Simulation summary

Calculations on Cd4In6O12Te (I-43m) with r2SCAN+D3(BJ)-ATM yield a direction-averaged optical dielectric constant of 4.241, an orientationally averaged refractive index in the long-wavelength limit of 2.059 and a birefringence Δn (ne − no) of 0.000.
Calculations on calcium stannate (C2/m) with r2SCAN+D3(BJ) yield a direction-averaged optical dielectric constant of 3.584 and an orientationally averaged refractive index in the long-wavelength limit of 1.893.
With DFT-r2SCAN, we obtain for SnSi2Ge2O9 (C2) a direction-averaged optical dielectric constant of 3.484 and an orientationally averaged refractive index in the long-wavelength limit of 1.867.
With DFT-PBEsol, we obtain for CaMg2CdTe3Se (Immm) (remark: doubtful) a direction-averaged optical dielectric constant of 9.429 and an orientationally averaged refractive index in the long-wavelength limit of 3.071.
With DFT-PBEsol, we obtain for MgZn5O6 (P-3m1) (uniaxial [0001] strain of +1%) (remark: doubtful) a direction-averaged optical dielectric constant of 4.996 and an orientationally averaged refractive index in the long-wavelength limit of 2.235.
With DFT-PBEsol, we obtain for Cs4SiGeS6 (Cm) a direction-averaged optical dielectric constant of 3.719 and an orientationally averaged refractive index in the long-wavelength limit of 1.928.
Calculations on InAl2N3 (P3m1) ((10-10) in-plane biaxial strain of +2.25%, no out-of-plane cell relaxation) with DFT-r2SCAN (remark: doubtful) yield a direction-averaged optical dielectric constant of 5.310 and an orientationally averaged refractive index in the long-wavelength limit of 2.304.
Calculations on In2SeBr2Cl2 (Fmmm) with DFT-PBEsol (remark: doubtful) yield a direction-averaged optical dielectric constant of 5.570 and an orientationally averaged refractive index in the long-wavelength limit of 2.360.
Calculations on Na3Ca3P2Sb (P-62m) (in the Na3Sr3P2Sb lattice) with DFT-r2SCAN (remark: doubtful) yield a direction-averaged optical dielectric constant of 7.736 and an orientationally averaged refractive index in the long-wavelength limit of 2.781.
With EV93, we obtain for SrAsPN4 (Cc) a direction-averaged optical dielectric constant of 4.553 and an orientationally averaged refractive index in the long-wavelength limit of 2.134.
Calculations on BeGeN2 (I-42d) with HLE16 yield a direction-averaged optical dielectric constant of 4.704, an orientationally averaged refractive index in the long-wavelength limit of 2.169 and a birefringence Δn (ne − no) of 0.021.
Calculations on In2AlGaP3As (Cm) ((010) in-plane biaxial strain of +1%, no out-of-plane cell relaxation) with DFT-PBEsol (remark: doubtful) yield a direction-averaged optical dielectric constant of 11.16 and an orientationally averaged refractive index in the long-wavelength limit of 3.341.
Calculations on Cs2SnBrCl3I2 (Fmm2) with DFT-PBEsol (remark: doubtful) yield a direction-averaged optical dielectric constant of 3.750 and an orientationally averaged refractive index in the long-wavelength limit of 1.937.
With r2SCAN+D3(BJ), we obtain for AgAl3As2Te2 (P-4m2) ((100) in-plane biaxial strain of +1.6%, no out-of-plane cell relaxation) (remark: doubtful) a direction-averaged optical dielectric constant of 8.066 and an orientationally averaged refractive index in the long-wavelength limit of 2.840.
Calculations on Ba4SrN2S2 (C2/m) with DFT-r2SCAN (remark: doubtful) yield a direction-averaged optical dielectric constant of 5.738 and an orientationally averaged refractive index in the long-wavelength limit of 2.395.
With DFT-PBEsol, we obtain for tin carbide (P3m1) (ε_biax = +1.6% in the (0001) plane) (remark: doubtful) a direction-averaged optical dielectric constant of 10.57 and an orientationally averaged refractive index in the long-wavelength limit of 3.251.